First-principles data

According to r²SCAN+SOC, the rubidium sodium lead antimonide RbNaPb2Sb2 (space group P3m1) has a formation energy per atom of -0.4 eV per atom. At the PET-OMAD-S (machine-learned potential) level, Si2Ge3C (space group Cm) shows a formation energy per atom of 0.2 eV per atom. At the DFT (r2SCAN) level, the cerium zirconium oxide CeZr7O16 (space group P-42m) shows a formation energy per atom of -3.7 eV per atom. At the r²SCAN+rVV10 level, C15H17N5S2 (space group P-1) shows a formation energy per atom of 0.0 eV per atom.